Simulation summary

## Mg2Ir2Ga3 intermetallic in C2/m
r²SCAN results
elastic constant (C44): 88.8 GPa
elastic constant (C55): 42.8 GPa
elastic constant (C66): 50.1 GPa
elastic constant (C15): 9.6 GPa
elastic constant (C25): 4.4 GPa
elastic constant (C35): 33.0 GPa

## La3CoO6 (lanthanum cobalt oxide) in Cmc21, T = 300 K
r²SCAN+U results
median free path (heat carriers): 42 nm
median speed (heat carriers): 2.5 km/s
median lifetime (heat carriers): 12 ps

## TiCrGe (titanium chromium germanide) in P-62m, double counting: fixed, kelvin: 600
PBEsol+DMFT at 600 K with a fixed double counting, paramagnetic results
paramagnet's gap by DMFT: 0.0 eV
mass enhancement by DMFT: 2.70
electronic heat capacity coefficient γ by DMFT, per formula unit: 43.6 mJ/(mol K²)
lasting local moment by DMFT: 1.70 μB
instantaneous local moment by DMFT: 2.61 μB

## Zr4Ti2WBi intermetallic in Amm2
MACE-MPA-0 (machine-learned potential) results
volume: 20.9 Å³/atom

## DyFe4Al8 in I4/mmm
r²SCAN results
resistivity times mean free path along worst axis: 26.0 ×10⁻¹⁶ Ω m²
spin polarisation of current: 18 %

## Sr2Ag3Au intermetallic in Cm
r²SCAN results
unscreened plasma energy of free electrons: 4.43 eV
least unscreened plasma energy over polarisations: 3.93 eV
lowest plasmon: 7.41 eV
plasmonic quality −ε1/ε2 at 633 nm: 0.40
sunlight absorbed by an opaque piece: 37 %
daylight through a 10 nm film: 33 %

## Sr2WMoO6 (strontium tungsten molybdenum oxide) in P21/c
r²SCAN+U results
nearest neighbours (W–O): 1.91 Å
nearest neighbours (Mo–O): 2.10 Å
nearest neighbours (Sr–O): 2.54 Å

## K2CoBr6 (potassium cobalt bromide) in R-3m
r²SCAN+U+rVV10 results
field gradient's asymmetry (Br): 0.04
quadrupole coupling size (Br): 286 MHz
highest NQR line (Br): 143 MHz

## Sc3SeBr4Cl3 in P3m1
r²SCAN+rVV10 results
electron mass (in the ab plane): 1.4 m_e

## Sr2ZnBiP in P21/m, P on Bi's site, in the growth that favours it most
r²SCAN+rVV10 with HSE06 band edges results
formation energy with Fermi level in mid gap: 0.49 eV

## Ba3Th3Cu6Sb8 (barium thorium copper antimonide) in R3, temperature: 300, bands: hse06, carriers: holes, doping: 19
AMSET without the carriers' screening of phonons (r²SCAN's bands fitted to HSE06's, with spin-orbit coupling) results
mobility of holes at 300 K by AMSET: 93 cm²/(V s)
mobility of holes at 300 K by AMSET along the second-best axis: 86 cm²/(V s)
share of polar phonons in the pure crystal's scattering of holes at 300 K: 96 %
rate at which polar phonons scatter holes in the pure crystal at 300 K: 22.1 per ps
mobility with 10¹⁹ holes per cm³ at 300 K by AMSET: 70 cm²/(V s)
conductivity with 10¹⁹ holes per cm³ at 300 K by AMSET: 112 S/cm

## AuVS2 (gold vanadium sulfide) in R-3m
GGA-PBEsol results
remark: without LO-TO splitting
highest zone-center phonon: 484 cm-1

## Cu3Te2 (copper telluride) in P4mm
GGA-PBEsol results
formation energy: -0.02 eV/atom

## LiAlF4 (lithium aluminum fluoride) in P21/c
r²SCAN shifted to the HSE06 gap results
onset of direct absorption at 1 per μm: 10.27 eV
calculated onset above band gap: 0.07 eV
onset of direct absorption at 10 per μm: 11.21 eV
direct absorption at 589 nm: 0.00 per μm
efficiency of an ideal solar cell 0.5 μm thick by direct absorption: 0.0 %

## Fe5B3 (iron boride) in I4/mcm
r²SCAN+DMFT at 600 K with a fixed double counting results
magnetic ions' share of the states at the poorer edge of the gap by DMFT, taken as 0 if there is no gap or a wide band sets it: 0.00 %

## monoclinic ZrO2 in P21/c, C_O-Y_Zr pair
r²SCAN results
lowest energy found relative to the nearest pair (charge -3, 3.88 Å apart): -0.49 eV
lowest energy found relative to the nearest pair (charge -3, 4.05 Å apart): -0.45 eV
lowest energy found relative to the nearest pair (charge -3, 4.27 Å apart): -0.45 eV
lowest energy found relative to the nearest pair (charge -3, 4.4 Å apart): -0.49 eV
lowest energy found relative to the nearest pair (charge -3, 4.47 Å apart): -0.43 eV
lowest energy found relative to the nearest pair (charge -3, 4.52 Å apart): -0.31 eV

## GeSb2Te4(10-17) surface in R3m
r²SCAN+rVV10 results
remark: may be polar
surface energy: 0.40 J/m2

## CuPtWO6 (copper platinum tungsten oxide) in Pc, T = 600 K
r²SCAN results
frequency below which heat is carried in 100 nm grains (50%): 79 cm-1
frequency below which heat is carried in 100 nm grains (90%): 201 cm-1

## C2/m TaSb2(10-1) on C2/m ZnV2O6(10-1)
r²SCAN+rVV10 results
remark: this method failed a lab check: work of separation
work of separation: 0.42 J/m²

## TaNb3C2N2 in P3m1
HSE results
calculated band gap: 0.00 eV

## CoAgZn6 intermetallic in P4/mmm
r²SCAN results
states at the Fermi level per eV per atom of its element (Co 3d): 0.43
states at the Fermi level per eV per atom of its element (Ag 4d): 0.020
states at the Fermi level per eV per atom of its element (Zn 3d): 0.004

## Ca2VO3(AsO4) in Cm
r²SCAN results
quadrupole coupling size (V): 5.90 MHz
highest NQR line (V): 1.25 MHz
field gradient Vzz (As): 12.5 ×10²¹ V/m²
field gradient's asymmetry (As): 0.09
quadrupole coupling size (As): 93.9 MHz
highest NQR line (As): 47.0 MHz

## Sr2AuAs (strontium gold arsenide) in Fm-3m
r²SCAN+rVV10 results
distance to the next valence band: 1.00 eV

## Zr6PdPt intermetallic in I4/mmm
r²SCAN results
mean Bader charge (Zr): 0.57 e
mean Bader charge (Pd): -1.42 e
mean Bader charge (Pt): -1.98 e

## AgScSnS4 (silver scandium tin sulfide) in Imma
r²SCAN results
rms displacement along one axis at 298 K (Ag): 0.135 Å
rms displacement along one axis at 298 K (Sc): 0.110 Å
rms displacement along one axis at 298 K (Sn): 0.099 Å
rms displacement along one axis at 298 K (S): 0.099 Å

## Ca3Ga5 intermetallic in Cmcm
HSE06 + SOC results
undoped Seebeck coefficient (a, 300 K): 3 μV/K
undoped Seebeck coefficient (a, 900 K): 13 μV/K
undoped Seebeck coefficient (b, 900 K): 11 μV/K

## C16H11Cl4CsO6 in P-1
r²SCAN+rVV10 results
hydrostatic bulk modulus: 10.9 GPa

## V2FeCoIr2Al2 in P-4m2
r²SCAN results
magnetic moment: 0.05 μB/atom

## Sr2CrPaS6 (strontium chromium protactinium sulfide) in P21/c, T = 300 K
r²SCAN results
lattice thermal conductivity (a): 2.1 W/(m K)
lattice thermal conductivity (b): 2.4 W/(m K)
lattice thermal conductivity (c): 2.4 W/(m K)

## NbC(100)/CuGaS2(101) junction
r²SCAN+rVV10 results
remark: this method failed a lab check: work of separation
work of separation: 0.960 J/m²

## SrGa2Br6 in R3
r²SCAN+rVV10 results
volume: 33.5 Å³/atom

## Ga3PSb2 in P3m1, point defect Vac_Ga^{0} (next to 4 Sb), relative to the pure elements, supercell of 24 atoms
PET-OMat-S (machine-learned potential) results
formation energy: 1.71 eV